Calculated properties

r2SCAN+rVV10 run on C₄H₂O₃Cl₂ (P1̄, triclinic) finished: magnetic moment = 0.00 μB per formula unit
DFT-r2SCAN run on Mn3B4 (Immm) finished: magnetic moment = 7.04 μB per formula unit
DFT-HSE06 run on TlNiF₆ (R3̄, rhombohedral) (remark: other calculations of this phase find no net moment) finished: magnetic moment = 1.00 μB per formula unit
DFT-r2SCAN run on Sc2TaC2 (P3m1) finished: magnetic moment = 0.00 μB per formula unit
r2SCAN+rVV10 run on RbHSeO4 (P212121) finished: magnetic moment = 0.00 μB per formula unit
DFT-r2SCAN run on TiAg (Pmma, orthorhombic) (remark: another spin order may be lower) finished: magnetic moment = 1.30 μB per formula unit
r2SCAN+U run on MoO3 (I23) finished: magnetic moment = 0.00 μB per formula unit
DFT-r2SCAN run on YFe₂GaC (Cmcm, orthorhombic) finished: magnetic moment = 0.00 μB per formula unit
DFT-r2SCAN run on SrIr₂GaSi (I4mm, tetragonal) finished: magnetic moment = 0.00 μB per formula unit
r2SCAN+rVV10 run on Si2O3ClF (R3m) finished: magnetic moment = 0.00 μB per formula unit
DFT-r2SCAN run on Ca₃Fe₂PbO₉ (P3̄m1, trigonal) (remark: another spin order may be lower) finished: magnetic moment = 6.12 μB per formula unit
DFT-HSE06 run on LiSrCuClF₅ (P1, triclinic) (remark: another spin order may be lower) finished: magnetic moment = 2.00 μB per formula unit
DFT (LDA) run on MnFe2Si (Fm-3m) (remark: not the ground state) finished: magnetic moment = 2.99 μB per formula unit
DFT-r2SCAN run on W₂NiP₃ (C2/m, monoclinic) finished: magnetic moment = 0.00 μB per formula unit
DFT-HSE06 run on BaSrRu₂Ir₂O₁₂ (C2, monoclinic) (remark: doubtful; another spin order may be lower) finished: magnetic moment = 2.00 μB per formula unit
DFT-HSE06 run on rock-salt manganese sulfide finished: magnetic moment = 0.00 μB per formula unit
DFT (LDA) run on Cu₄AlVO₆ (F222, orthorhombic) finished: magnetic moment = 0.30 μB per formula unit
r2SCAN+rVV10 run on zirconium monochloride (P4/nmm, tetragonal) finished: magnetic moment = 0.00 μB per formula unit
DFT-r2SCAN run on ZrTi₃Ni₁₂ (P6₃/mmc, hexagonal) finished: magnetic moment = 0.00 μB per formula unit
DFT-r2SCAN run on Ac₃Hf₂N₆ (I4/mmm, tetragonal) (remark: the magnetic order is undecided) finished: magnetic moment = 1.00 μB per formula unit
DFT-r2SCAN run on K₃AuO₂ (C2/c, monoclinic) finished: magnetic moment = 0.00 μB per formula unit
DFT-HSE06 run on YCu₂ScTe₂Se₂ (P3m1, trigonal) finished: magnetic moment = 0.00 μB per formula unit
DFT-PBE run on SrPt2As2 (P4/nmm) finished: magnetic moment = 0.00 μB per formula unit
vdW-DF2 run on Ti₂V₂SSe₇ (P3m1, trigonal) (remark: another spin order may be lower) finished: magnetic moment = 1.85 μB per formula unit
r2SCAN+rVV10 run on RbNb₃O₂N₄ (Immm, orthorhombic) finished: magnetic moment = 0.00 μB per formula unit
DFT-r2SCAN run on Hf₄Mn₂Fe₅Co (C2/m, monoclinic) (remark: another spin order may be lower) finished: magnetic moment = 14.75 μB per formula unit
DFT-PBE run on Ni₆InSn (P4/mmm, tetragonal) (remark: another spin order may be lower) finished: magnetic moment = 0.77 μB per formula unit
WC run on FeBe3 (P4/mmm) (remark: not the ground state) finished: magnetic moment = 0.00 μB per formula unit
r2SCAN+U run on MnPtF8 (C2) finished: magnetic moment = 0.00 μB per formula unit
DFT-r2SCAN run on TiTaFeNi (F4̄3m, cubic) (remark: doubtful) finished: magnetic moment = 0.21 μB per formula unit
HSEsol run on zinc-blende lead telluride finished: magnetic moment = 0.00 μB per formula unit
DFT-r2SCAN run on La₃SbN₂ (P2₁/m, monoclinic) finished: magnetic moment = 0.00 μB per formula unit